Ho2Ag3Cd2Al (R-3m) was studied in r²SCAN, where its mass density equals 9.24 g cm⁻³ and its total DOS at the Fermi energy equals 0.396 per eV per atom.

Gd2RuPd (P4/mmm) was studied in r²SCAN, where its max. atomic moment equals 7.10 Bohr magnetons, its spontaneous magnetization equals 1.96 T, its Fermi-level spin polarization magnitude equals 13 % and its min(E_non-FM) − EFM equals 8 meV per magnetic atom.

Rb4WO5 (Cm) was studied in r²SCAN, where its magnetization M equals 0.00 μB per atom.

Within G0W0 from r2SCAN, FeOCl-type zirconium nitride bromide is found to have a lowest direct r2SCAN+G0W0 bandgap of 3.08 eV and a G₀W₀/r²SCAN gap difference Eg(direct) − Eg(fundamental) of 0.00 eV.

ordered ScCr2In0.5Ga0.5 (R-3m) was studied in r2SCAN+rVV10, where its magnetization M equals 0.00 μB per atom.

CaP2N4 (I-4) was studied in r²SCAN, where its mass density equals 3.12 g cm⁻³ and its E_coh per atom equals 5.00 eV per atom.

c-boron nitride (under biaxial strain of +1.5% in the (001) plane) was studied in PBE+D3, where its ΔE vs. the undeformed cell equals 6.918 meV/atom and its mean in-plane stress σ∥ (positive = tensile) equals 12.65 GPa.

CuS2 (C2/m) was studied in derived from the RPA on formation and cohesion (on PBEsol's orbitals), where its RPA formation energy per S atom equals -0.20 eV.

Within GGA-PBEsol, B2 CoAl (Pm-3m) (+2.25% uniaxial strain along [110]) is found to have a lowest optical-branch frequency at the BZ center (negative for an imaginary mode) of 314.5 cm⁻¹, an electron-phonon coupling strength λ of 0.068 and an electronic MFP λe (T = 300 K) of 59.71 nm.

monoclinic Pb3(PO4)2 (C2/c) was studied in r2SCAN+rVV10, where its formation energy equals -2.11 eV per atom. As measured, it has a formation enthalpy of -620.3 kcal/mol (single crystal, 298 K).

Within r2SCAN+rVV10, ordered Cs0.4Rb0.2Na0.4H (I4/mmm) is found to have a formation energy of -0.29 eV per atom.

TaO2(OCN) (P21) was studied in r²SCAN, where its formation energy equals -1.83 eV per atom.